DFT results

stannous telluride (SnTe) (Pnma, No. 62), p-type carriers by r2SCAN + spin-orbit coupling (remark: The undoped crystal's own electrons and holes change the coefficient by 10 μV/K or more up to 10¹⁸ per cm³ at 300 K, up to 10¹⁹ at 600 K and up to 10²⁰ at 900 K, and the second set's often at heavier doping and lower temperature too. Those values, of which some even have their sign reversed, hang on the gap, and on giving electrons and holes the same relaxation time. r2SCAN usually makes a gap too narrow. HSE06 gives these bands a gap of 0.37 eV) => peak thermoelectric power factor per relaxation time at 300 K 5.2 ×10¹⁰ W/(m K² s), peak thermoelectric power factor per relaxation time at 600 K 14 ×10¹⁰ W/(m K² s), peak thermoelectric power factor per relaxation time at 900 K 22 ×10¹⁰ W/(m K² s)
BiCuO₂ (C2/m, No. 12), electrons in the conduction band by HSE06 + spin-orbit coupling => peak thermoelectric power factor per relaxation time at 300 K 2.8 ×10¹⁰ W/(m K² s), peak thermoelectric power factor per relaxation time at 600 K 7.7 ×10¹⁰ W/(m K² s), peak thermoelectric power factor per relaxation time at 900 K 14 ×10¹⁰ W/(m K² s)
AuInO₂ (R3̄m, No. 166), electrons in the conduction band by HSE06 + spin-orbit coupling => peak thermoelectric power factor per relaxation time at 300 K 2.8 ×10¹⁰ W/(m K² s), peak thermoelectric power factor per relaxation time at 600 K 7.7 ×10¹⁰ W/(m K² s), peak thermoelectric power factor per relaxation time at 900 K 14 ×10¹⁰ W/(m K² s)
Bi4Te5S (Cm), electrons by HSE06 + spin-orbit coupling => peak thermoelectric power factor per relaxation time at 300 K 3.4 ×10¹⁰ W/(m K² s), peak thermoelectric power factor per relaxation time at 600 K 6.9 ×10¹⁰ W/(m K² s), peak thermoelectric power factor per relaxation time at 900 K 11 ×10¹⁰ W/(m K² s)
AlMgO₅P (P2₁/c, No. 14), p-type carriers by HSE06 + spin-orbit coupling => peak thermoelectric power factor per relaxation time at 300 K 9.4 ×10¹⁰ W/(m K² s), peak thermoelectric power factor per relaxation time at 600 K 15 ×10¹⁰ W/(m K² s), peak thermoelectric power factor per relaxation time at 900 K 15 ×10¹⁰ W/(m K² s)
CuAlTeSe (Cc), holes by r2SCAN + spin-orbit coupling => maximum PF/τ at 300 K with a Seebeck coefficient of at least 100 μV/K in magnitude 6.0 ×10¹⁰ W/(m K² s)
AsMgPSr₂ (Cmc2₁, No. 36), electrons in the conduction band by HSE06 + spin-orbit coupling => peak thermoelectric power factor per relaxation time at 300 K 4.6 ×10¹⁰ W/(m K² s), peak thermoelectric power factor per relaxation time at 600 K 16 ×10¹⁰ W/(m K² s), peak thermoelectric power factor per relaxation time at 900 K 31 ×10¹⁰ W/(m K² s)
Ca₄F₁₀Mg (I4/m, No. 87), electrons in the conduction band by r2SCAN + spin-orbit coupling => peak thermoelectric power factor per relaxation time at 300 K 3.1 ×10¹⁰ W/(m K² s), peak thermoelectric power factor per relaxation time at 600 K 8.7 ×10¹⁰ W/(m K² s), peak thermoelectric power factor per relaxation time at 900 K 15 ×10¹⁰ W/(m K² s)
AsCuS₂ (Pnma, No. 62), p-type carriers by r2SCAN + spin-orbit coupling (remark: The undoped crystal's own electrons and holes change the coefficient by 10 μV/K or more up to 10¹⁹ per cm³ at 600 K and up to 10²⁰ at 900 K, and the second set's often at heavier doping and lower temperature too. Those values, of which some even have their sign reversed, hang on the gap, and on giving electrons and holes the same relaxation time. r2SCAN usually makes a gap too narrow) => maximum PF/τ at 300 K with a Seebeck coefficient of at least 100 μV/K in magnitude 6.8 ×10¹⁰ W/(m K² s)
Bi₂O₂₁S₆ (P1̄, No. 2), electrons in the conduction band by r2SCAN + spin-orbit coupling (remark: The electrons are so heavy that they may hop rather than move in bands, which the calculation assumes) => peak thermoelectric power factor per relaxation time at 300 K 3.4 ×10¹⁰ W/(m K² s), peak thermoelectric power factor per relaxation time at 600 K 2.8 ×10¹⁰ W/(m K² s), peak thermoelectric power factor per relaxation time at 900 K 2.3 ×10¹⁰ W/(m K² s)
SrSeO3 (Pnma), electrons by r2SCAN + spin-orbit coupling => peak thermoelectric power factor per relaxation time at 300 K 16 ×10¹⁰ W/(m K² s), peak thermoelectric power factor per relaxation time at 600 K 26 ×10¹⁰ W/(m K² s), peak thermoelectric power factor per relaxation time at 900 K 34 ×10¹⁰ W/(m K² s)
RbS₂Sb (P1̄, No. 2), electrons in the conduction band by r2SCAN + spin-orbit coupling => peak thermoelectric power factor per relaxation time at 300 K 18 ×10¹⁰ W/(m K² s), peak thermoelectric power factor per relaxation time at 600 K 36 ×10¹⁰ W/(m K² s), peak thermoelectric power factor per relaxation time at 900 K 48 ×10¹⁰ W/(m K² s)
BeCdS₂ (Pmc2₁, No. 26), p-type carriers by HSE06 + spin-orbit coupling => maximum PF/τ at 600 K with a Seebeck coefficient of at least 100 μV/K in magnitude 16 ×10¹⁰ W/(m K² s)
AlBaFO₄Sr₂ (I4/mcm, No. 140), electrons in the conduction band by HSE06 + spin-orbit coupling => peak thermoelectric power factor per relaxation time at 300 K 10 ×10¹⁰ W/(m K² s), peak thermoelectric power factor per relaxation time at 600 K 29 ×10¹⁰ W/(m K² s), peak thermoelectric power factor per relaxation time at 900 K 42 ×10¹⁰ W/(m K² s)